{"compound": "hexagonal iron selenide", "space_group": "P63/mmc", "method": "PBE", "remark": "doubtful", "volume of the unit cell [Å³]": 64.08, "number of formula units Z": 2}
{"compound": "lithium azide (LiN3)", "space_group": "R-3m", "method": "r2SCAN", "volume of the unit cell (hexagonal axes) [Å³]": 129.3, "number of atoms in the cell": 12, "volume per atom [Å³]": 10.78}
{"compound": "Sn2Rh3Zr3Si", "space_group": "P-62m", "method": "PBE", "volume of the unit cell (9 atoms) [Å³]": 164.7, "volume per atom [Å³]": 18.30}
{"compound": "Cd8IrCu3", "space_group": "Pm-3m", "method": "BEEF-vdW", "volume of the unit cell (Z = 1) [Å³]": 267.5, "volume per atom [Å³]": 22.29}